DFT results

LaMg2I7 (space group C2/m) by r2SCAN+rVV10 → volume of the unit cell (Z = 4) 1467 Å³
Ir2B (space group P6_3/mmc) by DFT (r2SCAN) → unit-cell volume 71.04 Å³, number of atoms in the cell 6
SeO2 (space group P2_1) by r2SCAN+rVV10 → unit-cell volume (Z = 2) 88.80 Å³, volume per atom 14.80 Å³
Tl2SnTe (space group I-42d) by DFT (r2SCAN) → cell volume (Z = 4) 628.6 Å³, volume per atom 39.29 Å³
Hf4N (space group Pm-3m) by M06-SX → unit cell volume (5 atoms) 91.14 Å³
NaPO3 (space group I4_1/a) by DFT (r2SCAN) → unit cell volume 1016 Å³, number of atoms in the cell 80, volume per atom 12.70 Å³
Sc6TiTe2 (space group P-62m) by MACE-MPA-0 (machine-learned potential) → unit cell volume 210.0 Å³, number of formula units Z 1, volume per atom 23.34 Å³
CuPt-type PtAg by MACE-MPA-0 (machine-learned potential) → conventional cell volume (hexagonal axes, Z = 3) 98.43 Å³
VNiSi (space group Pnma) by DFT-PBEsol → unit cell volume 142.5 Å³, number of atoms in the cell 12
NiBi3 (space group Pnma) by r2SCAN+rVV10 → conventional cell volume (16 atoms) 417.9 Å³
BaPdCu (space group P-6m2) by DFT (r2SCAN) → cell volume (3 atoms) 75.18 Å³
Co7Sn (space group Fm-3m) by MACE-MPA-0 (machine-learned potential) → conventional cell volume (32 atoms) 385.2 Å³
Ge2SSe (space group P4/mmm) by DFT (r2SCAN) → unit-cell volume (4 atoms) 83.92 Å³
Zn3GeO4 (space group P1) by SevenNet-0 (machine-learned potential) → unit cell volume (8 atoms) 119.3 Å³
YScO3 (space group R3) by DFT-PBEsol → volume of the conventional unit cell (hexagonal axes, Z = 6) 400.9 Å³
TiMoC (space group P3m1) by SevenNet-0 (machine-learned potential) → cell volume 38.50 Å³, number of atoms in the cell 3
W2VMo (space group Fm-3m) by BEEF-vdW → cell volume (16 atoms) 246.1 Å³
BaMgAsBr (space group P4/nmm) by vdW-DF2 → unit cell volume 257.3 Å³, number of formula units Z 2
NiAs-type PtBi by vdW-DF-cx → cell volume 91.12 Å³, number of atoms in the cell 4
CdI2-type TiBr2 by rev-vdW-DF2 → volume of the unit cell (Z = 1) 73.14 Å³
Rh21NiPt2 (space group Immm) by PET-OMat-S (machine-learned potential) → volume of the conventional unit cell (48 atoms) 674.5 Å³, volume per atom 14.05 Å³
SrNiAs (space group P2_13) by DFT-PBE → cell volume V 262.3 Å³, number of formula units Z 4, volume per atom 21.86 Å³
AgCu5Sn2 (space group Pmm2) by DFT-PBEsol → cell volume V 117.0 Å³, number of formula units Z 1
Ti2MnPt (space group P4/mmm) by DFT (r2SCAN) → unit cell volume (4 atoms) 60.80 Å³, volume per atom 15.20 Å³